Calculated properties

formula; space group; case; functional; remark; result
Ca4Sb2S; I-42d; (001) surface, ending in half a plane of S over 2 Ca, from the bulk band edges; r2SCAN+rVV10; -; surface electron affinity 2.24 eV
Rb4Th2(P2Se6)3; P-1; Rb vacancy, site 2i at 0.3 0.83 0.65; r2SCAN+rVV10 with HSE06 band edges; further charges may be stable; "E(1-/0) - E_VBM 0.61 eV; E_CBM - E(1-/0) 1.73 eV"
Rb2VO(P2O7); Pnma; -; r2SCAN+U shifted to the HSE06 gap; -; "refractive index n (λ → ∞) 1.59; electronic dielectric constant 2.51; RI at 589 nm 1.60; long-wavelength Δn 0.091; birefringence value (Δn) at λ = 589 nm 0.097; Abbe value 57"
vanadium dioxide; P-1, #2; -; r2SCAN+U; -; "hole effective mass along a direction 3° from [1−10] 4.6 m_0; hole effective mass along a direction 7° from [110] 16 m_0; effective hole mass along a direction tilted 3° from the normal to the a–b plane 35 m_0"
P-3m1 MgI2(0001) grown on R3m InSe(0001); -; -; r2SCAN+rVV10 with HSE06 band edges; -; "valence band offset ΔE_v (positive if lower in the substrate) -1.05 eV; conduction band offset ΔE_c (positive if lower in the substrate) 1.96 eV"
NaZnP; P4/nmm; interstitial H; HSE06; -; "E(1-/1+) - E_VBM 0.99 eV; E_CBM - E(1-/1+) 0.78 eV"
Li7AgO4; P-43m, #215; -; MS-PBEl; -; average volume per atom 9.4 A^3/atom
KCuPdS5; P21/m, #11; -; r2SCAN; -; "Bader volume averaged over K sites 21.6 Å3; Bader volume averaged over Cu sites 12.9 Å3; Bader volume averaged over Pd sites 19.6 Å3; Bader volume averaged over S sites 23.4 Å3"
Cd0.636Ge0.364Se; P63mc; random alloy; r2SCAN+rVV10; The cell didn't keep the structure that is given, since its atoms moved up to 2.4 Å from their sites, so its values are those of a distorted form; "mean Cd–Se bond distance in the given structure 2.67 angstrom; mean Ge–Se bond distance in the given structure 2.76 angstrom"
ilmenite-type CuVO3; R-3, #148; -; r2SCAN; -; "one-dimensional r.m.s. amplitude of vibration of copper atoms at 0 K 0.046 angstrom; one-dimensional r.m.s. amplitude of vibration of vanadium atoms at 0 K 0.039 angstrom; one-dimensional r.m.s. amplitude of vibration of oxygen atoms at 0 K 0.056 angstrom"
P63/mmc V2AlC(0001) on P63/mmc Zn(0001); -; -; r2SCAN+rVV10; -; "work of separation (WoS) 3.30 J m-2; shortest distance across the interface 2.49 angstrom; V_CPD 0.527 eV"
Sc2VN3; P-3m1, #164; double counting: fixed, bands: pbesol, kelvin: 600; PBEsol+DMFT at 600 K with a fixed double counting; -; magnetic-ion contribution to the states at the poorer edge of the DMFT gap (0 if there is no gap or a wide band sets it) 0.00 %
ZrTi5Co6; Cmmm, #65; -; r2SCAN+SOC; -; "magnetocrystalline anisotropy energy per unit volume 0.017 MJ/m³; magnetic anisotropy ΔE 0.0029 meV per magnetic atom; anisotropy field 0.11 T; κ (magnetic hardness) 0.38; upper limit of the energy product 23 kJ/m³; spin part of the magnetisation 0.38 T"
Na2HoWO4(PO4); Ibca; -; r2SCAN; -; maximum phonon frequency 1156 cm-1
NdPdScTe3; P21/m, #11; -; r2SCAN+rVV10; -; average volume per atom 26.5 A^3/atom
Ba(IO3)2·H2O; C2/c, #15; -; r2SCAN shifted to the HSE06 gap; -; "direct absorption onset at α = 1 μm⁻¹ 5.27 eV; computed blueshift of the absorption onset from the bandgap 0.05 eV; direct absorption onset at α = 10 μm⁻¹ 5.35 eV; absorption coefficient at 589 nm from direct transitions 0.00 per μm; theoretical maximum power conversion efficiency of a 0.5 μm thick solar cell from direct absorption 0.0 %"